Calculated properties

| Formula | Symmetry | Method | Volume of the unit cell [Å³] | Number of atoms in the cell | Volume per atom [Å³] |
|---|---|---|---|---|---|
| Fr₂PI₃Br₂ | #8 | PET-MAD-S 1.6 (machine-learned potential) | 717.5 | 16 | 44.84 |